First-principles data

crystal	space group	experiment	theory	m.p. [K]	heat of fusion by a potential corrected by DFT [kJ/mol]	ΔV/V on melting (DFT-corrected MLIP) [%]
rocksalt zirconium mononitride (ZrN)	-	melting point 2980 °C (fcc)	PET-MAD corrected by r2SCAN, by thermodynamic integration	3789	124.0	26.7
AuSe$_2$	P2/c	-	PET-MAD corrected by optB86b-vdW, by thermodynamic integration	630	41.1	7.4
Tm2Ge2O7	Fd-3m	-	PET-OMat corrected by r2SCAN, by thermodynamic integration	1895	195	16.9